* FrAgF5 in C2/m: GGA-PBEsol unit cell volume 260.4 Å³, number of atoms in the cell 14, volume per atom 18.60 Å³
* Ta2NbN3 in R32, rhombohedral: r²SCAN conventional cell volume (hexagonal axes) 194.9 Å³, number of formula units Z 3
* CaZn in Pnma, orthorhombic: r2SCAN+rVV10 unit cell volume 207.6 Å³, number of formula units Z 4
* CuPt-ordered GaAlAs2 in R3m, rhombohedral: MACE-MPA-0 (machine-learned potential) volume of the conventional unit cell (hexagonal axes) 282.3 Å³, number of formula units Z 3, volume per atom 23.52 Å³